{"formula": "Ga4C2SSe", "sg": "I-4", "xc": "r2SCAN", "remark": "doubtful: two programs disagree under PBEsol", "unit cell volume (16 atoms) [Å³]": 262.6}
{"formula": "AgNa3I3Br", "sg": "Pm-3m, no. 221", "xc": "PBEsol", "unit cell volume [Å³]": 234.5, "number of atoms in the cell": 8}